Computed values

[r2SCAN meta-GGA] NiPtPd4Tl2 [#65]: volume of the unit cell (16 atoms) = 260.6 Å³
[r²SCAN+rVV10] Rb2NaRuCl6 [#164]: volume of the unit cell = 268.0 Å³, number of formula units Z = 1
[r2SCAN meta-GGA] Zr3C [#164]: volume of the unit cell (8 atoms) = 153.3 Å³, volume per atom = 19.16 Å³
[r2SCAN meta-GGA] MnRuNiGa [I-4m2]: volume of the unit cell (Z = 2) = 102.1 Å³
[r²SCAN+rVV10] RhNiP [#189]: volume of the unit cell (Z = 3) = 105.6 Å³
[HSE06 hybrid DFT] HfZr2Pt3Sn3 [#38]: volume of the unit cell (18 atoms) = 354.0 Å³
[PET-OMat-S (machine-learned potential)] HgS (mercury(II) sulfide) [#186]: volume of the unit cell (Z = 6) = 323.8 Å³, volume per atom = 26.99 Å³
[DFT (PBEsol)] Al2PAs [P-3m1]: volume of the unit cell = 271.2 Å³, number of formula units Z = 4
[r2SCAN meta-GGA] NbAgZn2 [#123]: volume of the unit cell (4 atoms) = 62.80 Å³
[DFT (PBEsol)] Ba2TiPbO6 [#38]: volume of the unit cell = 287.9 Å³, number of atoms in the cell = 20
[r2SCAN meta-GGA] Sr2CdWO6 [#44]: volume of the unit cell = 279.0 Å³, number of formula units Z = 2, volume per atom = 13.95 Å³
[r2SCAN meta-GGA] Ba2Sc3GaO8 [#143]: volume of the unit cell (Z = 1) = 250.2 Å³, volume per atom = 17.87 Å³
[PET-OMAD-S (machine-learned potential)] IrPtCu2Al2 [#42]: volume of the unit cell (24 atoms) = 338.7 Å³
[DFT (PBEsol)] Sc4RhCu2In [#166]: volume of the unit cell (hexagonal axes, 24 atoms) = 425.4 Å³, volume per atom = 17.73 Å³
[r2SCAN meta-GGA] Ba2Sc2GeO3 [#129]: volume of the unit cell (Z = 2) = 320.5 Å³, volume per atom = 20.03 Å³
[PET-OMat-S (machine-learned potential)] MgCdHgTe3 [#156]: volume of the unit cell = 215.4 Å³, number of formula units Z = 1, volume per atom = 35.90 Å³
[HSE06 hybrid DFT] PbAgBi [P63mc]: volume of the unit cell (Z = 2) = 168.7 Å³, volume per atom = 28.12 Å³
[r²SCAN+rVV10] InSbTe3 [#160]: volume of the unit cell (hexagonal axes) = 530.9 Å³, number of formula units Z = 3
[MACE-MPA-0 (machine-learned potential)] HTT lanthanum copper oxide: volume of the unit cell (14 atoms) = 191.3 Å³
[HISS] ordered GeS0.8Te0.2 [#166]: volume of the unit cell (hexagonal axes) = 626.8 Å³, number of atoms in the cell = 30, volume per atom = 20.89 Å³
[HSE06 hybrid DFT] VBO4 [I-4]: volume of the unit cell (12 atoms) = 175.1 Å³
[r²SCAN+rVV10] Ti3MoCu2 [P4/mmm]: volume of the unit cell (6 atoms) = 88.00 Å³, volume per atom = 14.67 Å³
[rev-vdW-DF2] MoSn2S6 [R-3]: volume of the unit cell (hexagonal axes, 27 atoms) = 583.6 Å³, volume per atom = 21.61 Å³
[r2SCAN meta-GGA] MnCoSb [#129]: volume of the unit cell = 100.5 Å³, number of formula units Z = 2
[r2SCAN meta-GGA] MgHg5Se4Te2 [#156]: volume of the unit cell = 372.5 Å³, number of formula units Z = 1
[r²SCAN+U] Ga2VO4 [#91]: volume of the unit cell = 291.8 Å³, number of formula units Z = 4
[r²SCAN+rVV10] Ca2O(OH)2 [#164]: volume of the unit cell (7 atoms) = 82.04 Å³, volume per atom = 11.72 Å³
[PET-OMAD-S (machine-learned potential)] AlSH [#187]: volume of the unit cell = 32.50 Å³, number of formula units Z = 1
[HISS] TiRh5 [#65]: volume of the unit cell (12 atoms) = 163.0 Å³, volume per atom = 13.58 Å³
[r2SCAN meta-GGA] ordered Hf0.5Zr0.5H2 [#166]: volume of the unit cell (hexagonal axes) = 160.8 Å³, number of atoms in the cell = 18, volume per atom = 8.934 Å³
[PET-MAD-S 1.6 (machine-learned potential)] Cd7Si [#123]: volume of the unit cell (8 atoms) = 166.1 Å³, volume per atom = 20.77 Å³
[r2SCAN meta-GGA] Ta2V3C2N3 [#187]: volume of the unit cell = 97.52 Å³, number of atoms in the cell = 10